Computed values

We ran HSE on orthorhombic AgSCN [Pnnm] and found that its calculated Eg^dir is 3.55 eV.
When Mg vacancy in BiMg2O2(PO4) [Pnma] (site 4c at 0.41 0.25 0.8) is calculated with r²SCAN with HSE06 band edges (remark: further charges may be stable), the trap level Et − Ev (-2/-1) is 1.87 eV and the trap depth Ec − Et (-2/-1) is 3.21 eV.
When NaCa6Mn7Te14 [P2/c] is calculated with r²SCAN, the maximum atomic magnetic moment μ_max is 4.23 μ_B, the magnetic polarization J is 0.00 T, the magnitude of the spin polarisation of the Fermi-level density of states is 0.00 % and the E(lowest non-FM order) − E(FM) is -331 meV per magnetic atom.
We ran r²SCAN+rVV10 on Tl3PmY2S6 [C2/m] (remark: 4f levels left out) and found that its energy above hull (E_hull) is 2 meV atom⁻¹, its D_calc is 5.95 g/cm3 and its ΔHf (incl. SOC) is -1.688 eV atom⁻¹.
We ran r²SCAN+rVV10 on C10H10CoF6O5 [P-1, No. 2] and found that its number of electrons in occupied 3d states per Co atom is 7.2, its centroid of the occupied Co 3d PDOS (E_VBM = 0) is -1.85 eV, its number of electrons in occupied 1s states per H atom is 0.6, its centroid of the occupied H 1s PDOS (E_VBM = 0) is -6.32 eV, its number of electrons in occupied 2p states per C atom is 2.3 and its centroid of the occupied C 2p PDOS (E_VBM = 0) is -6.25 eV.
We ran r²SCAN+rVV10 on telluronevskite (Bi3TeSe2) and found that its bulk modulus is 34 GPa.
When ScTiAl2 [P4/mmm] is calculated with r²SCAN, the colour parameter L* is 76, the CIELAB a* is -1, the color parameter b* is 1 and the C*ab is 2.
We ran r²SCAN+SOC on holes in WMoSe3S [P-6m2] (remark: The undoped crystal's own electrons and holes change the coefficient by 10 μV/K or more up to 10¹⁸ per cm³ at 600 K and up to 10¹⁹ at 900 K, and the second set's often at heavier doping and lower temperature too. Those values, of which some even have their sign reversed, hang on the gap, and on giving electrons and holes the same relaxation time. r2SCAN usually makes a gap too narrow. HSE06 gives these bands a gap of 0.79 eV) and found that its S at carrier concentration 1e+18 cm⁻³ and T = 600 K is 483 μV K⁻¹, its S at carrier concentration 1e+19 cm⁻³ and T = 600 K is 363 μV K⁻¹, its S at carrier concentration 1e+20 cm⁻³ and T = 600 K is 184 μV K⁻¹ and its S at carrier concentration 1e+21 cm⁻³ and T = 600 K is 72 μV K⁻¹.
We ran r²SCAN on LiIr3O8 (lithium iridium oxide) [P21/c, No. 14] and found that its net magnetic moment μ is 0.00 Bohr magnetons per atom.
When the (010) surface of ordered Sn3As3.5P0.5 [C2, No. 5] is calculated with r²SCAN+rVV10, the surface energy per unit area is 0.64 J/m^2.
We ran r²SCAN on intermetallic ScRu2Ga2 [P4/mbm, No. 127] and found that its electronic DOS at the Fermi energy is 0.33 per eV per atom.
We ran r²SCAN on LaPd5Ge2 (lanthanum palladium germanide) [Immm, No. 71] and found that its zz component of the La electric-field-gradient tensor in its principal axis system is -6.21 ×10²¹ V/m², its ηQ(La) is 0.08, its magnitude of the La quadrupole coupling constant is 30.9 MHz, its position of the highest-frequency peak in the lanthanum NQR spectrum is 6.63 MHz, its zz component of the Ge electric-field-gradient tensor in its principal axis system is 8.07 ×10²¹ V/m² and its ηQ(Ge) is 0.28.
We ran r²SCAN on intermetallic VRuPd [Cmc21, No. 36] and found that its interband imaginary permittivity ε″ at 0.5 eV is 88, its interband imaginary permittivity ε″ at 0.75 eV is 63, its interband imaginary permittivity ε″ at 1 eV is 55, its interband imaginary permittivity ε″ at 1.25 eV is 54, its interband imaginary permittivity ε″ at 1.5 eV is 49 and its interband imaginary permittivity ε″ at 2 eV is 38.
When BaMgGe [P63/mmc] is calculated with r²SCAN+SOC, the valence-band split-off energy is 0.19 eV, the valence-band spin splitting is 0.00 meV, the VB spin-splitting coefficient α is 0.00 eV Å, the conduction-band spin splitting is 0.00 meV and the conduction-band spin-splitting coefficient α is 0.00 eV Å.
When Al2Ca4Si2O11 [C2, No. 5] is calculated with r²SCAN, the frequency of the strongest Raman-active phonon is 919 cm-1, the percentage of the total Raman spectral area in the strongest line is 32, the scattering efficiency of the strongest Raman line is 24 ×10⁻⁹ per cm per sr, the Raman efficiency (total) is 74 ×10⁻⁹ per cm per sr and the average electronic permittivity εel is 3.21.
We ran r²SCAN on MgZn3(CO3)4 [R-3] and found that its high-frequency dielectric constant ε∞ is 3.09, its lattice contribution to the permittivity ε_latt is 5.70, its refractive index n is 1.76, its optical anisotropy Δn is 0.218, its electronic zero-frequency reflectivity R(0) is 0.075 and its electronic part of the polarisability (αel) is 18.3 Å³ per formula unit.
When BaAgAuSe2 [Cmme] is calculated with r²SCAN+rVV10, the ΔE(VB1–VB2) is 1.07 eV.
We ran HSE on a substitutional N impurity at the S site (N_S) in RbIn5S8 (rubidium indium sulfide) [C2/m, No. 12] (Wyckoff site 4i, x = 0.08, y = 0, z = 0.63) and found that its trap level Et − Ev (+2/+3) is 0.62 eV, its trap depth Ec − Et (+2/+3) is 1.71 eV, its trap level Et − Ev (+1/+2) is 0.74 eV, its trap depth Ec − Et (+1/+2) is 1.59 eV, its trap level Et − Ev (-1/+1) is 1.38 eV and its trap depth Ec − Et (-1/+1) is 0.95 eV.
When dry ice (carbon dioxide) is calculated with r²SCAN+rVV10, the density of states effective mass for electrons is 0.70 m_0, the conduction-band effective DOS at 300 K is 1.5e+19 cm^-3, the energy separation to the next conduction band is 1.10 eV, the hole mass is 5.0 m_0, the hole DOS effective mass is 9.5 m_0 and the valence band effective density of states Nv at 300 K is 7.3e+20 cm^-3.
We ran r²SCAN on Zr2IrP (zirconium iridium phosphide) [P21/m, No. 11] and found that its zz component of the P electric-field-gradient tensor in its principal axis system is -1.31 ×10²¹ V/m² and its ηQ(P) is 0.16.
We ran rVV10 on TiZrS4Br4 [C2, No. 5] and found that its lowest optical-branch frequency at the BZ center (negative for an imaginary mode) is 65.24 cm-1.
When ZrTi3Mn2 [P4/mmm] is calculated with r²SCAN, the magnetic polarization J is 0.053 T and the spin polarization P at the Fermi energy is -37 %.
When interstitial O (O_i) in smirnite (Bi2O5Te) is calculated with r²SCAN+rVV10 with HSE06 band edges (remark: further charges may be stable), the trap level Et − Ev (-2/0) is 1.88 eV and the trap depth Ec − Et (-2/0) is 1.26 eV.
We ran r²SCAN on Tb6Al3Si (terbium aluminum silicide) [I4/mcm, No. 140] and found that its electronic DOS at the Fermi energy is 0.52 per eV per atom.
We ran r²SCAN+rVV10 with dielectric-dependent hybrid r²SCAN band edges on a film of P-4m2 InGaP2 (100) [zincblende (110)] on F-43m GaP (110) (remark: not checked against measurements) and found that its valence band offset of InGaP2 with respect to GaP is 0.21 eV and its conduction band offset of InGaP2 with respect to GaP is -0.19 eV.
We ran r²SCAN+rVV10 with HSE06 band edges on a F-site vacancy (V_F) in (pentafluorophenyl)silver(I) [Cmcm, No. 63] (Wyckoff position 8g (0.24, 0.16, 0.25)) (remark: further charges may be stable) and found that its ZPL energy for hole capture by the -1 charge state is 2.84 eV, its relaxation energy E_rel (hole capture, initial charge -1) is 0.48 eV, its avg. phonon energy (h⁺ capture at q = -1) is 115 meV, its classical hole capture barrier (q = -1) is 2.87 eV, its PL peak position for radiative hole capture by the -1 charge state is 2.36 eV and its emission bandwidth at 300 K for hole capture by a center of charge -1 is 0.56 eV.
We ran r²SCAN+rVV10 with HSE06 band edges on a film of P-4m2 Si3Ge (112) [diamond structure (110)] on Cmcm Sr2Ta2O7 (010) and found that its valence band offset of Si3Ge with respect to Sr2Ta2O7 is 3.68 eV and its conduction band offset of Si3Ge with respect to Sr2Ta2O7 is 0.15 eV.
We ran r²SCAN+rVV10 on alpha-Bi2O5Se and found that its bulk modulus is 51 GPa.
We ran r²SCAN on ScCu4Zn8 [I4/mmm] and found that its bulk modulus is 114 GPa.
We ran r²SCAN+rVV10 on CrZr3S8 [R-3m] (at 300 K) and found that its κ-weighted median phonon group velocity for transport along the least conductive direction is 2.1 km/s and its κ-weighted median phonon lifetime for transport along the least conductive direction is 22 ps.
When wurtz-stannite CdAg2SiS4 is calculated with r²SCAN (remark: without LO-TO splitting), the maximum zone-center phonon frequency (no LO-TO splitting) is 520 cm-1.
When YScCu2O4 (yttrium scandium copper oxide) [P-3m1, No. 164] is calculated with HSE06+BSE, the exciton binding energy (lowest direct state) is 0.499 eV, the photon energy of the first optically allowed exciton resonance is 3.291 eV and the n(589 nm) with excitonic effects is 2.437.